Computed values

r2SCAN+rVV10 gives monoclinic sulfur(VI) fluoride a magnetic moment per formula unit of 0.00 μB.